According to PET-OMAD-S (machine-learned potential), Ge in Cmcm has a cell volume of 593.4 Å³ and a number of atoms in the cell of 24.

According to r2SCAN, Hf3Al2 intermetallic in P4/mbm has a volume of the unit cell (Z = 2) of 196.2 Å³ and a volume per atom of 19.62 Å³.